We ran DFT-r2SCAN on Hg<sub>5</sub>ZnSTe<sub>5</sub> (space group P3m1, trigonal) and found that its unit cell volume is 392.5 Å³ and its number of formula units Z is 1.